DFT results

Calculations on monoclinic Ba2GaGeN [P2_1/m, #11] (calculated at 300 K) with r²SCAN+rVV10 yield a median free path ℓ of the phonons that carry heat of 34 nm, a median v_g (heat carriers) of 2.0 km s⁻¹ and a thermal-conductivity-weighted median phonon lifetime of 16 ps.
Calculations on orthorhombic GeLa3Se2 [Immm, #71] with r²SCAN+rVV10 yield a reflectance at a wavelength of 450 nm of 30 %, a reflectance at a wavelength of 550 nm of 29 %, a reflectance at a wavelength of 633 nm of 29 % and a reflectance at a wavelength of 650 nm of 29 %.
Calculations on the (100) surface of Mg7NiO8 [P4/mmm] (ending in Mg4O4 over Mg3NiO4, from the bulk band edges) with r²SCAN+U yield a surface electron affinity (EA) of 1.0 eV.
Calculations on monoclinic In2Pd8Zn [C2/m, #12] with r2SCAN yield a Pd 4d contribution to N(E_F) in states per eV per Pd atom of 0.30, a Zn 3d contribution to N(E_F) in states per eV per Zn atom of 0.005, an In 5s contribution to N(E_F) in states per eV per In atom of 0.056 and an In 5p contribution to N(E_F) in states per eV per In atom of 0.31.
With r2SCAN, we obtain for full-Heusler Co2FeGa a shear modulus G of 105 GPa, an elastic modulus of 269 GPa, a Poisson's ratio of 0.28, a ρ_calc of 8.86 g/cm³, a bulk modulus under hydrostatic loading of 203 GPa and an elastic anisotropy (universal index) of 1.1.
With HSE06 + spin-orbit coupling, we obtain for electrons in SrAu2P4 [Fddd] an absolute Seebeck coefficient S(T = 600 K) at doping level N = 1e+18 cm⁻³ of -121 μV/K, an absolute Seebeck coefficient S(T = 600 K) at doping level N = 1e+19 cm⁻³ of -382 μV/K, an absolute Seebeck coefficient S(T = 600 K) at doping level N = 1e+20 cm⁻³ of -225 μV/K and an absolute Seebeck coefficient S(T = 600 K) at doping level N = 1e+21 cm⁻³ of -75 μV/K.
With r²SCAN + spin-orbit coupling, we obtain for electrons in ilmenite NaBiO3 [R-3] a peak τ-scaled power factor σS²/τ at 300 K of 2.6 ×10¹⁰ W/(m K² s), a peak τ-scaled power factor σS²/τ at 600 K of 7.0 ×10¹⁰ W/(m K² s) and a peak τ-scaled power factor σS²/τ at 900 K of 12 ×10¹⁰ W/(m K² s).
With r²SCAN+rVV10 with HSE06 band edges, we obtain for Te vacancy in Ge3TeSe2 [P3m1] (in the growth that favours it most) (remark: further charges may be stable) a formation energy (E_F = E_g/2) of 0.76 eV.
With r2SCAN, we obtain for rhombohedral La6O12Te [R-3, #148] a √⟨u²⟩ per Cartesian component for La at 298 K of 0.070 Å, a √⟨u²⟩ per Cartesian component for Te at 298 K of 0.058 Å and a √⟨u²⟩ per Cartesian component for O at 298 K of 0.087 Å.
Calculations on tetragonal Mn5Si [P4/mmm, #123] with r2SCAN yield an imaginary part of the interband dielectric function at 0.5 eV of 49, an imaginary part of the interband dielectric function at 0.75 eV of 35, an imaginary part of the interband dielectric function at 1 eV of 26, an imaginary part of the interband dielectric function at 1.25 eV of 25, an imaginary part of the interband dielectric function at 1.5 eV of 22 and an imaginary part of the interband dielectric function at 2 eV of 18.
With r2SCAN, we obtain for rhombohedral Al6Si5 [R-3c, #167] ((0001) biaxial strain, ε = -0.8%) a lowest zone-center optical phonon frequency (negative if imaginary) of 71.01 1/cm.
With r²SCAN+rVV10, we obtain for rhombohedral InSbSeSn [R3m, #160] an average net Bader charge per In atom of 0.66 e, an average net Bader charge per Sn atom of 0.68 e, an average net Bader charge per Sb atom of -0.48 e and an average net Bader charge per Se atom of -0.86 e.
With r²SCAN+U, we obtain for monoclinic BiCaMnO5 [P2_1/c, #14] an E_above_hull of 112 meV per atom, a ρ_calc of 5.07 g/cm³ and a ΔH_f (incl. SOC) of -1.893 eV per atom.
Calculations on the neutral V_Cd defect in rhombohedral Cd4STe3 [R3m, #160] (Cd-rich chemical potentials) with r²SCAN+rVV10 yield a formation enthalpy of 2.4 eV.
Calculations on F migration by the interstitial mechanism in Ga2O3 (β-phase, charge -1) with RPA+ on r²SCAN's orbitals (remark: this method missed its lab check) yield a migration energy barrier in the [0 1 0] direction of 0.58 eV.
Calculations on trigonal BaBi2LaNi2 [P-3m1, #164] with SevenNet-0 (machine-learned potential) yield a lowest zone-center optical phonon frequency (negative if imaginary) of 45.62 1/cm.
With r²SCAN+rVV10, we obtain for Na2BaS2 [P-3m1] a K_0 of 38 GPa.
Calculations on tetragonal Al2ZnZr [P4/mmm, #123] with r2SCAN yield a density of electronic states at ε_F of 0.23 per eV per atom.
With r²SCAN + spin-orbit coupling, we obtain for orthorhombic Co6NbSc5 [Immm, #71] a Nb orbital moment for magnetization along the c axis of -0.004 Bohr magnetons and a Nb orbital magnetic moment (spin quantization axis along b) of -0.006 Bohr magnetons.
With r²SCAN+rVV10, we obtain for monoclinic HSe2Sn [Pm, #6] an electric field gradient V_zz at H of 1.42 ×10²¹ V/m², an electric field gradient asymmetry η at the hydrogen nucleus of 0.12, a H quadrupolar coupling constant C_Q (absolute value) of 0.098 MHz and a highest nuclear quadrupole resonance frequency of hydrogen of 0.077 MHz.
Calculations on orthorhombic CuGaPdPt [Pmmm, #47] with r2SCAN yield an electric field gradient V_zz at Pd of -8.43 ×10²¹ V/m², an electric field gradient asymmetry η at the palladium nucleus of 0.56, a Pd quadrupolar coupling constant C_Q (absolute value) of 134 MHz, a highest nuclear quadrupole resonance frequency of palladium of 38.2 MHz, an electric field gradient V_zz at Cu of -3.41 ×10²¹ V/m² and an electric field gradient asymmetry η at the copper nucleus of 0.22.
Calculations on monoclinic Br6NaU [C2/c, #15] with r²SCAN+rVV10 yield an E_above_hull of 0.0 meV per atom, a cohesive energy E_c of 3.53 eV per atom, a ρ_calc of 4.56 g/cm³ and a ΔH_f (incl. SOC) of -1.544 eV per atom.
Calculations on Cr on Sn's site in La3Ga5SnO14 [P321] with r²SCAN with HSE06 band edges (remark: By its imaginary polar vibration the perfect crystal would distort at 0 K, and these numbers are for the undistorted form) yield a (+1/+2) defect level above the top of the valence band of 1.33 eV, a (+1/+2) defect level below the bottom of the conduction band of 3.85 eV, a (0/+1) defect level above the top of the valence band of 1.77 eV, a (0/+1) defect level below the bottom of the conduction band of 3.40 eV, a (-1/0) defect level above the top of the valence band of 2.65 eV and a (-1/0) defect level below the bottom of the conduction band of 2.53 eV.
With r2SCAN, we obtain for monoclinic BaCuN [C2/c, #15] a reflectance at a wavelength of 450 nm of 24 %, a reflectance at a wavelength of 550 nm of 29 %, a reflectance at a wavelength of 633 nm of 30 % and a reflectance at a wavelength of 650 nm of 30 %.
With r2SCAN, we obtain for Sc2CoGa [Fm-3m] a density of electronic states at ε_F of 0.37 per eV per atom.
With r2SCAN, we obtain for monoclinic Au2Cs2Hg [C2/c, #15] an average net Bader charge per Cs atom of 0.75 e, an average net Bader charge per Au atom of -0.64 e and an average net Bader charge per Hg atom of -0.22 e.
Calculations on W2RuB2 [Pnnm] with r2SCAN yield an electric field gradient V_zz at Ru of 6.90 ×10²¹ V/m², an electric field gradient asymmetry η at the ruthenium nucleus of 0.44, a Ru quadrupolar coupling constant C_Q (absolute value) of 76.8 MHz and a highest nuclear quadrupole resonance frequency of ruthenium of 22.2 MHz.